{"formula": "hexagonal AlVC2", "sg": "#186", "xc": "DFT (PBEsol)", "unit-cell volume [Å³]": 92.18, "number of atoms in the cell": 8}
{"formula": "orthorhombic B4P3N", "sg": "#44", "xc": "r²SCAN+rVV10", "unit cell volume [Å³]": 233.5, "number of formula units Z": 2}
{"formula": "monoclinic Ta2WO7", "sg": "#14", "xc": "r²SCAN+rVV10", "unit cell volume [Å³]": 930.4, "number of formula units Z": 8, "volume per atom [Å³]": 11.63}
{"formula": "trigonal In2PSb", "sg": "#156", "xc": "SevenNet-l3i5 (machine-learned potential)", "unit cell volume [Å³]": 126.6, "number of formula units Z": 1}
{"formula": "orthorhombic CaFeMo2O8", "sg": "#71", "xc": "r²SCAN+U", "unit-cell volume [Å³]": 486.0, "number of atoms in the cell": 24, "volume per atom [Å³]": 20.25}
{"formula": "rhombohedral Ga3In2As4Sb", "sg": "#160", "xc": "PET-OMat-S+D3(BJ) (machine-learned potential)", "unit cell volume (hexagonal axes) [Å³]": 790.6, "number of formula units Z": 3}
{"formula": "cubic Y3GaN", "sg": "#221", "xc": "vdW-DF-cx", "unit cell volume [Å³]": 104.7, "number of atoms in the cell": 5, "volume per atom [Å³]": 20.95}
{"formula": "L11 PtPd", "xc": "DFT (PBEsol)", "unit cell volume (hexagonal axes, Z = 3) [Å³]": 88.32}
{"formula": "tetragonal AgPd", "sg": "#141", "xc": "MACE-MPA-0 (machine-learned potential)", "volume of the conventional unit cell (Z = 4) [Å³]": 132.7, "volume per atom [Å³]": 16.59}
{"formula": "orthorhombic Ni3Pd3In2Sn4", "sg": "#44", "xc": "HISS", "cell volume [Å³]": 443.5, "number of formula units Z": 2}
{"formula": "rhombohedral CaNiPd3O8", "sg": "#166", "xc": "r²SCAN+U", "unit cell volume (hexagonal axes) [Å³]": 523.0, "number of atoms in the cell": 39}
{"formula": "HfTi2N3", "sg": "P-3m1", "xc": "DFT (PBE)", "unit cell volume (6 atoms) [Å³]": 62.05}
{"formula": "cubic Ta3Cr3N", "sg": "#227", "xc": "r2SCAN meta-GGA", "conventional cell volume (Z = 16) [Å³]": 1484}
{"formula": "rhombohedral thallium hexafluoroarsenate", "sg": "#148", "xc": "r2SCAN meta-GGA", "cell volume (hexagonal axes) [Å³]": 363.1, "number of formula units Z": 3, "volume per atom [Å³]": 15.13}
{"formula": "cubic CaAg3Fe4O12", "sg": "#204", "xc": "r2SCAN meta-GGA", "cell volume V [Å³]": 408.8, "number of formula units Z": 2}
{"formula": "monoclinic La2C2Cl", "sg": "#15", "xc": "r²SCAN+rVV10", "volume of the unit cell (Z = 4) [Å³]": 413.8, "volume per atom [Å³]": 20.69}
{"formula": "AlW", "sg": "P3m1", "xc": "r2SCAN meta-GGA", "unit cell volume [Å³]": 94.11, "number of atoms in the cell": 6}
{"formula": "AcPdGaSi2", "sg": "I4mm", "xc": "r2SCAN meta-GGA", "unit-cell volume (10 atoms) [Å³]": 200.1, "volume per atom [Å³]": 20.01}
{"formula": "cubic Rb2ScAgBr6", "sg": "#225", "xc": "PET-OMat-S (machine-learned potential)", "unit-cell volume [Å³]": 1350, "number of formula units Z": 4}
{"formula": "hexagonal Mn2Ni3Ga3", "sg": "#193", "xc": "r2SCAN meta-GGA", "volume of the unit cell (Z = 2) [Å³]": 213.6}
{"formula": "monoclinic K5H3F2", "sg": "#12", "xc": "r2SCAN meta-GGA", "unit cell volume [Å³]": 413.5, "number of atoms in the cell": 20}
{"formula": "orthorhombic SiGe", "sg": "#44", "xc": "SevenNet-0 (machine-learned potential)", "volume of the unit cell [Å³]": 352.7, "number of formula units Z": 8}
{"formula": "orthorhombic Ti3TaMn4", "sg": "#69", "xc": "r²SCAN+rVV10", "unit cell volume (64 atoms) [Å³]": 843.8}
{"formula": "MgO", "sg": "Fm-3m", "xc": "r²SCAN+rVV10", "unit-cell volume (8 atoms) [Å³]": 73.84}